DFT results

## lithium lutetium oxide (LiLuO₂) [No. 141], compare: structure
PBEsol against the same structure results
PBEsol energy relative to the lower-energy structure in its trial report: 0.0 meV/atom